Simulation summary

Q: What does DFT-PBEsol give for ScAgZn4 [P63mc]?
A: The cell volume V (Z = 2) is 185.0 Å³ and the volume per atom is 15.42 Å³.

Q: What does r2SCAN+rVV10 give for tetragonal RbNaO [P4/nmm, tetragonal]?
A: The cell volume V (Z = 2) is 104.5 Å³.

Q: What does PET-OMat-S (machine-learned potential) give for tetragonal Ni6SiGa [P4/mmm, tetragonal]?
A: The unit cell volume is 88.41 Å³, the number of atoms in the cell is 8 and the volume per atom is 11.05 Å³.

Task: estimate the SG4 result for orthorhombic Ce2CoIr3B4C2 [C222, orthorhombic].
Answer: unit cell volume (Z = 2) 288.6 Å³

Q: What does DFT-r2SCAN give for tetragonal Sr5AuZn2 [I4/mcm, tetragonal]?
A: The conventional cell volume is 1106 Å³ and the number of formula units Z is 4.

Task: estimate the DFT-r2SCAN result for Pd17Se15 [Pm-3m].
Answer: cell volume (Z = 2) 1224 Å³

Task: estimate the DFT-r2SCAN result for La2IrPd3As4 [P-4m2].
Answer: unit cell volume 194.7 Å³ and number of formula units Z 1

Q: What does PET-OMat-S (machine-learned potential) give for CsKGe2As2 [P3m1]?
A: The unit cell volume is 181.9 Å³ and the number of formula units Z is 1.

Task: estimate the r2SCAN+rVV10 result for trigonal K2Ge2Si2O7 [P-3m1, trigonal].
Answer: conventional cell volume (Z = 1) 188.5 Å³

Q: What does DFT-r2SCAN give for hexagonal Zr3RhGa5 [P-62m, hexagonal]?
A: The cell volume V is 154.7 Å³ and the number of formula units Z is 1.

Q: What does GAM give for Mn2HfZr2S8 [C2/m]?
A: The conventional cell volume (Z = 2) is 587.9 Å³.

Q: What does PET-OMAD-S+D3(BJ) (machine-learned potential) give for matlockite-type BiOBr (remark: doubtful: it relaxed to a cell whose proportions differ from the given one's by over 8%)?
A: The cell volume V is 116.3 Å³ and the number of formula units Z is 2.

Task: estimate the DFT-r2SCAN result for tetragonal LiSnP [P4/nmm, tetragonal].
Answer: cell volume 115.6 Å³ and number of atoms in the cell 6

Q: What does DFT-r2SCAN give for tetragonal MnPd19 [P4/mmm, tetragonal]?
A: The unit cell volume is 299.0 Å³, the number of atoms in the cell is 20 and the volume per atom is 14.95 Å³.

Q: What does DFT-r2SCAN give for hexagonal NaAgHfF6 [P-6, hexagonal]?
A: The volume of the unit cell (Z = 1) is 106.7 Å³ and the volume per atom is 11.86 Å³.

Task: estimate the vdW-DF2 result for B1 NbC.
Answer: unit-cell volume (8 atoms) 95.33 Å³

Task: estimate the DFT-r2SCAN result for tetragonal W2CoAg4Cu [P4/mmm, tetragonal].
Answer: cell volume 123.2 Å³ and number of atoms in the cell 8

Q: What does DFT-PBE give for tetragonal LaRhP [I-4m2, tetragonal]?
A: The unit cell volume (Z = 4) is 249.2 Å³.

Task: estimate the DFT (LDA) result for rock-salt InN.
Answer: conventional cell volume (8 atoms) 99.21 Å³

Q: What does PET-OMat-S (machine-learned potential) give for GeSnSSe [R3m]?
A: The unit-cell volume (hexagonal axes) is 296.5 Å³, the number of formula units Z is 3 and the volume per atom is 24.71 Å³.

Task: estimate the DFT-r2SCAN result for hexagonal TlBiF6 [P-6m2, hexagonal].
Answer: volume of the conventional unit cell (8 atoms) 98.32 Å³

Q: What does SevenNet-l3i5+D3(BJ) (machine-learned potential) give for monoclinic BaSrF2ClI [Pm, monoclinic]?
A: The unit cell volume is 301.8 Å³ and the number of atoms in the cell is 12.

Q: What does DFT-PBE give for BaMgOSe [Pm]?
A: The unit cell volume (16 atoms) is 385.3 Å³.

Q: What does DFT (LDA) give for orthorhombic Ta3Mo5 [Pmmm, orthorhombic]?
A: The unit cell volume (8 atoms) is 126.4 Å³.

Q: What does DFT-PBE give for rhombohedral ordered Sn0.5Ge0.25Si0.25 [R3m, rhombohedral]?
A: The conventional cell volume (hexagonal axes, 12 atoms) is 345.7 Å³.

Q: What does DFT-r2SCAN give for Ge5C7 [Cm]?
A: The cell volume is 268.1 Å³ and the number of formula units Z is 2.

Q: What does r2SCAN+U give for monoclinic Rb6V11O28 [Cm, monoclinic]?
A: The unit-cell volume (90 atoms) is 1409 Å³.

Q: What does DFT (LDA) give for Sb2Se2Te [C2/m]?
A: The unit cell volume (10 atoms) is 273.1 Å³.

Task: estimate the DFT-r2SCAN result for orthorhombic ordered Mg0.75Zn0.25Se [Amm2, orthorhombic].
Answer: volume of the unit cell (16 atoms) 424.2 Å³

Q: What does DFT-HSE06 give for monoclinic ordered AgAl0.25Ga0.75Te2 [C2, monoclinic]?
A: The unit cell volume (32 atoms) is 986.4 Å³.

Q: What does DFT-PBEsol give for tetragonal HfTiN2 [P4/mmm, tetragonal]?
A: The conventional cell volume is 125.2 Å³ and the number of formula units Z is 3.

Task: estimate the rev-vdW-DF2 result for tetragonal LaOI [P4/nmm, tetragonal].
Answer: cell volume V 157.0 Å³, number of formula units Z 2 and volume per atom 26.16 Å³